[r²SCAN+rVV10] (1 0 0)-oriented SrGaAlTe4 surface (P4/nbm), terminated by 2 Te over SrGaAl: tensile surface stress averaged over directions = 0.7 N/m
[r²SCAN+rVV10] (0 1 0)-oriented Y5PTe5 surface (C2/m), terminated by Y5PTe5 over Y5PTe5: tensile surface stress averaged over directions = 1.1 N/m
[r2SCAN] (10-11)-oriented VFe4AlSi2 surface (R-3m), terminated by a half layer of Al over Fe: tensile surface stress averaged over directions = 2.8 N/m
[r2SCAN] (0 0 1)-oriented R-niobium(V) oxide surface, terminated by O over Nb: tensile surface stress averaged over directions = 2.1 N/m
[r2SCAN] (1 0 1)-oriented CeCu2Ge2 surface (I4/mmm), terminated by a half layer of Ce over Cu: tensile surface stress averaged over directions = 1.0 N/m
[r2SCAN] (1 0 1)-oriented La3Ta2N5Se2 surface (I4/mmm), terminated by a half layer of La over N: tensile surface stress averaged over directions = 0.9 N/m
[r2SCAN] ZnFeIrO6 (P-31c), (10-12) surface, ending in O over 2 O, O and FeIr: tensile surface stress averaged over directions = 1.5 N/m
[r²SCAN+rVV10] (1 1 0)-oriented Hg3CdSe4 surface (Pmn21), terminated by CdSe over HgSe: tensile surface stress averaged over directions = 0.3 N/m
[r2SCAN] (0 0 1)-oriented BaPd surface (Cmcm), terminated by BaPd over BaPd: tensile surface stress averaged over directions = 0.6 N/m
[r²SCAN+rVV10] (1 0 0)-oriented Sr2YGaTe5 surface (Cmc21), terminated by a half layer of Sr2YGaTe5 over Sr2YGaTe5: tensile surface stress averaged over directions = 0.2 N/m
[r2SCAN] V2PdPt3 (Pmm2), (110) surface, ending in V2PdPt3 over V2PdPt3: tensile surface stress averaged over directions = 1.9 N/m
[r2SCAN] (1 0 0)-oriented TiRhIrZn surface (F-43m), terminated by a half layer of TiZn over RhIr: tensile surface stress averaged over directions = 4.3 N/m